Calculated properties

sX-LDA run on CdHg3S2TeSe (space group Amm2) finished: calculated band-gap energy = 0.0 eV
r2SCAN with HSE06 band edges run on film of MoNi3 on BAs(001) (remark: this method failed its lab check) finished: barrier height ΦBn = 1.37 eV, barrier height ΦBp = 0.39 eV
r2SCAN run on hexagonal RhRu3 (space group P-6m2) (remark: metallic, and in good metals electrons carry most of the heat) finished: Pugh's ratio B/G = 1.81, compressional wave velocity = 6.71 km/s, shear sound velocity = 3.78 km/s, average acoustic velocity = 4.21 km/s, Debye characteristic temperature = 526 K, minimum lattice thermal conductivity κ_min = 1.4 W/(m K)
r2SCAN with HSE06 band edges run on orthorhombic strontium tin oxide (space group Pnma), missing Sn atom finished: (4-/3-) defect level above the top of the valence band = 2.13 eV, (4-/3-) defect level below the bottom of the conduction band = 1.40 eV
r2SCAN+rVV10 run on rhombohedral BiPb2TlSe4(01-18) slab (space group R-3m) finished: surface formation energy = 0.4 J m-2
r2SCAN run on trigonal Ga2MnTa3C2 (space group P3m1) finished: DOS at the Fermi level (SOC included) = 0.35 per eV per atom
r2SCAN run on hexagonal TaInS2 (space group P-6m2) finished: rms thermal displacement of In atoms parallel to c at 298 K = 0.122 Å, u_rms,⊥c(In, 298 K) = 0.190 Å, rms thermal displacement of Ta atoms parallel to c at 298 K = 0.071 Å, u_rms,⊥c(Ta, 298 K) = 0.066 Å, rms thermal displacement of S atoms parallel to c at 298 K = 0.077 Å, u_rms,⊥c(S, 298 K) = 0.076 Å
r2SCAN with spin–orbit coupling run on cubic Rh2CaO4 (space group Fd-3m), conduction electrons finished: largest ratio of power factor to scattering time at 300 K = 24 ×10¹⁰ W/(m K² s), largest ratio of power factor to scattering time at 600 K = 54 ×10¹⁰ W/(m K² s), largest ratio of power factor to scattering time at 900 K = 69 ×10¹⁰ W/(m K² s)
r2SCAN run on trigonal Cu2Mg2Ca3As4 (space group P-3m1) finished: modulus of rigidity = 44.8 GPa, Young's modulus E = 109 GPa, Poisson ratio (ν) = 0.21, ρ_calc = 4.23 g/cm^3, incompressibility K = 61.2 GPa, universal anisotropy factor AU = 0.16
r2SCAN run on orthorhombic ScLa2BaO5 (space group Immm) finished: incompressibility K = 120 GPa
r2SCAN run on Sc6VBi2 (space group P-62m) finished: 450 nm reflectance = 40 %, 550 nm reflectance = 44 %, 633 nm reflectance = 49 %, 650 nm reflectance = 49 %
r2SCAN run on hexagonal Re2W2ScC4(10-13) slab (space group P63mc) finished: surface formation energy = 2.7 J m-2
r2SCAN run on rhombohedral InZn8Au6 (space group R-3) finished: modulus of rigidity = 22.6 GPa, Young's modulus E = 63.3 GPa, Poisson ratio (ν) = 0.40, ρ_calc = 11.3 g/cm^3, incompressibility K = 105 GPa, universal anisotropy factor AU = 0.91
Boltzmann equation in r2SCAN+rVV10 run on orthorhombic Mn6Ag2TlCsTe8 (space group Pmc21), temperature: 300 finished: average phonon linewidth-to-frequency ratio at 300 K from the Boltzmann transport equation with r2SCAN = 4.67 %, fraction of the phonon thermal conductivity carried by interband tunneling at 300 K (r2SCAN BTE) = 30.07 %
HISS run on orthorhombic Cu3Pt (space group Cmmm) finished: N(E) within ~0.2 eV of EF = 0.211 states/eV per atom, average vF = 10.20 10⁵ m/s
PBEsol run on trigonal RhZr6As2 (space group P31m), neutral interstitial N, cell size N_atoms = 27 finished: N(E) within ~0.4 eV of EF = 0.676 states/eV per atom
r2SCAN+U run on monoclinic WTl2NaF6 (space group C2/m) finished: magnetization M = 0.3 μ_B/atom
PBEsol+DMFT run on L12 Pd3Cr, -0.8% (001) biaxial strain finished: largest lasting magnetic moment of any d shell in the paramagnetic regime = 4.268 μB, largest instantaneous d-shell moment m_inst = 4.367 μB
r2SCAN+U run on orthorhombic CaVO3 (space group Pnma) finished: absolute value of eQV_zz/h at the vanadium nucleus = 5.04 MHz, highest zero-field quadrupole resonance frequency of the V nuclei = 0.966 MHz
PBEsol run on monoclinic HgSn2Pb3S6 (space group C2/m) finished: mean atomic volume = 24 Å^3/atom
r2SCAN run on ScMgIr2Ga2 (space group P-3m1) finished: absolute value of eQV_zz/h at the magnesium nucleus = 6.39 MHz, highest zero-field quadrupole resonance frequency of the Mg nuclei = 1.92 MHz, Vzz(Ga) = 8.80 ×10²¹ V/m², (Vxx − Vyy)/Vzz at the Ga site = 0.00, absolute value of eQV_zz/h at the gallium nucleus = 36.4 MHz, highest zero-field quadrupole resonance frequency of the Ga nuclei = 18.2 MHz
r2SCAN and r2SCAN+rVV10 run on tetragonal Au2CaF12 (space group P-4m2) finished: maximum electronic contribution to the Pockels coefficient = 0.32 pm/V
r2SCAN run on tetragonal AlPt7Ca2P3 (space group I-4m2) finished: Vzz(Ca) = -0.58 ×10²¹ V/m², (Vxx − Vyy)/Vzz at the Ca site = 0.26, absolute value of eQV_zz/h at the calcium nucleus = 0.575 MHz, highest zero-field quadrupole resonance frequency of the Ca nuclei = 0.122 MHz, Vzz(Al) = 0.00 ×10²¹ V/m²
r2SCAN run on tetragonal RhMn2Hf3 (space group P4/mmm) finished: 450 nm reflectance = 50 %, 550 nm reflectance = 50 %, 633 nm reflectance = 52 %, 650 nm reflectance = 52 %